Computed values

DFT (r2SCAN) gives BaNi3As3 (Pm-3n, cubic) an interband ε2 (3 eV) of 3.2 and an interband ε2 (5 eV) of 7.4.
DFT (r2SCAN) predicts that AuSnIrSe3 (Cmcm) has an interband ε2 (3 eV) of 13 and an interband ε2 (5 eV) of 8.7.
DFT (r2SCAN) predicts that WMo11 (Immm, orthorhombic) has an interband ε2 (3 eV) of 25 and an interband ε2 (5 eV) of 22.
DFT (r2SCAN) predicts that Pt6ZnAl (P4/mmm, tetragonal) has an interband ε2 (3 eV) of 13 and an interband ε2 (5 eV) of 5.7.
DFT (r2SCAN) gives Sc3Ga2Al (Cmmm, orthorhombic) an interband ε2 (0.5 eV) of 13, an interband ε2 (0.75 eV) of 16, an interband ε2 (1 eV) of 22, an interband ε2 (1.25 eV) of 34, an interband ε2 (1.5 eV) of 40 and an interband ε2 (2 eV) of 28.
DFT (r2SCAN) gives Y3Ni2PtIn3 (P-62m, hexagonal) an interband ε2 (3 eV) of 11 and an interband ε2 (5 eV) of 7.0.
DFT (r2SCAN) gives YSc2Ag2 (Cmcm, orthorhombic) an interband ε2 (0.5 eV) of 73, an interband ε2 (0.75 eV) of 47, an interband ε2 (1 eV) of 23, an interband ε2 (1.25 eV) of 15, an interband ε2 (1.5 eV) of 13 and an interband ε2 (2 eV) of 10.
DFT (r2SCAN) predicts that Mg5PtAg4 (P4/mmm, tetragonal) has an interband ε2 (3 eV) of 4.6 and an interband ε2 (5 eV) of 2.8.
DFT (r2SCAN) predicts that Sc4IrAg3 (P4/mmm) has an interband ε2 (3 eV) of 8.0 and an interband ε2 (5 eV) of 7.0.
DFT (r2SCAN) predicts that MgAuZn (I4mm, tetragonal) has an interband ε2 (0.5 eV) of 32, an interband ε2 (0.75 eV) of 17, an interband ε2 (1 eV) of 17, an interband ε2 (1.25 eV) of 28, an interband ε2 (1.5 eV) of 24 and an interband ε2 (2 eV) of 16.
DFT (r2SCAN) predicts that RhPdAl (I4mm, tetragonal) has an interband ε2 (3 eV) of 9.3 and an interband ε2 (5 eV) of 5.6.
r2SCAN+rVV10 predicts that Y6Sb3PSe2 (C2/m, monoclinic) has an interband ε2 (0.5 eV) of 7.6, an interband ε2 (0.75 eV) of 2.5, an interband ε2 (1 eV) of 1.8, an interband ε2 (1.25 eV) of 3.8, an interband ε2 (1.5 eV) of 4.7 and an interband ε2 (2 eV) of 7.0.
DFT (r2SCAN) predicts that Sc2Rh4ZnIn (P4/mmm, tetragonal) has an interband ε2 (0.5 eV) of 59, an interband ε2 (0.75 eV) of 30, an interband ε2 (1 eV) of 33, an interband ε2 (1.25 eV) of 36, an interband ε2 (1.5 eV) of 27 and an interband ε2 (2 eV) of 15.
DFT (r2SCAN) predicts that Zn6GaAl12 (R-3) has an interband ε2 (3 eV) of 8.3 and an interband ε2 (5 eV) of 1.3.
DFT (r2SCAN) gives Cu2GeS3 (Imm2, orthorhombic) an interband ε2 (0.5 eV) of 3.0, an interband ε2 (0.75 eV) of 4.7, an interband ε2 (1 eV) of 5.9, an interband ε2 (1.25 eV) of 5.7, an interband ε2 (1.5 eV) of 4.6 and an interband ε2 (2 eV) of 5.2.
DFT (r2SCAN) predicts that La (P6/mmm, hexagonal) has an interband ε2 (3 eV) of 7.4 and an interband ε2 (5 eV) of 2.7.